compound; symmetry; functional; reflectance at 450 nm [%]; reflectance at 550 nm [%]; reflectance at 633 nm [%]; reflectance at 650 nm [%]
SrCaCuSe3; Cmcm; r2SCAN+rVV10; 16; 11; 6; 6